DFT results

Formula  Symmetry  Functional  Calculated onset–gap separation (E_onset − E_gap) [eV]  Lowest photon energy with direct absorption coefficient α_dir ≥ 10 μm⁻¹ [eV]  Direct-transition absorption coefficient α(589 nm) [per μm]  Ideal solar cell efficiency η (thickness L = 0.5 μm, direct absorption) [%]
InAtBr2  C2/m  r²SCAN shifted to the HSE06 gap with spin–orbit coupling  0.30  2.60  1.5  17.4